Simulation summary

- CuNiF4 (Cmmm): r2SCAN+U electric field gradient Vzz at Cu 30.3 ×10²¹ V/m², η of the EFG at Cu 0.16, magnitude of the Cu quadrupole coupling constant 161 MHz, max. NQR freq. (Cu) 80.9 MHz, electric field gradient Vzz at Ni -4.82 ×10²¹ V/m², η of the EFG at Ni 0.02
- In2Ge2O7 (Fd-3m), Sb-on-Ge substitution (Sb_Ge), under the most favorable growth conditions for the defect: r2SCAN with HSE06 band edges (remark: further charges may be stable) energy of defect formation with the Fermi level at the gap centre -1.06 eV
- AgNa2AsS4 (Pmn21), on the lattice of AgCu2AsS4: hybrid DFT (HSE06) calculated band gap 2.13 eV
- ThPuO4 (R-3m): r2SCAN+U Th 6d orbital occupancy per atom 1.3, occupied Th 6d band center relative to the valence band maximum -3.42 eV, Th 5f orbital occupancy per atom 0.6, occupied Th 5f band center relative to the valence band maximum -2.09 eV, Pu 6d orbital occupancy per atom 1.3, occupied Pu 6d band center relative to the valence band maximum -3.30 eV
- chalcopyrite CdSiSb2: r2SCAN+rVV10 shear modulus 25.8 GPa, Young modulus 66.7 GPa, Poisson's ratio ν 0.29, mass density 5.33 g/cc, inverse volume compressibility 53.5 GPa, universal anisotropy index (5G_V/GR + KV/KR − 6) 0.67
- C11H8BrHgI2N3O (C2/m): r2SCAN+rVV10 magnitude of the Br quadrupole coupling constant 551 MHz, max. NQR freq. (Br) 276 MHz
- Cs2TlAs (Amm2), (010) surface, 11.2 Å film: HLE16 CBM depth below vacuum 1.40 eV
- RbNaHg2Br6 (R-3): DFT (r2SCAN) (remark: doubtful) hole eff. mass (directional harmonic avg.) 1.717 mₑ